First-principles data

Compound & Space group & Functional & Result \\
\hline
monoclinic SnAl$_2$ZnN$_4$ & Pm, #6 & DFT-PBEsol & cell volume 95.39 Å³; number of formula units Z 1 \\
tetragonal Pb$_3$CGe$_2$ & I-4m2, #119 & PET-OMAD-S (machine-learned potential) & cell volume (Z = 2) 321.4 Å³ \\